According to BEEF-vdW, tetragonal Fe2CoPt [I4/mmm] has a magnetic moment of 7.50 μB per formula unit. According to DFT-r2SCAN, rhombohedral TiAl2NbCo8 [R3m] (remark: doubtful; another spin order may be lower) has a net magnetic moment of 9.99 μB/formula unit. According to DFT-PBEsol, Sn2HfRuO6 [P4/mmm] (remark: another spin order may be lower) has a net magnetic moment of 1.04 μB/formula unit. At the DFT-HSE06 level, MgCN2 [I-42d] shows a total spin moment per formula unit of 0.00 μB.